compound  space group  theory  result
AsCdCsS3  No. 14  r²SCAN+rVV10  electron mass (along b) 1.4 m_e; electron mass (at 15° from c) 1.9 m_e; electron mass (at 15° from the normal to the bc plane) 4.0 m_e
C6H13NO4  No. 13  r²SCAN+rVV10  electron mass (along c) 3.4 m_e; electron mass (normal to the bc plane) 14 m_e; electron mass (along b) 39 m_e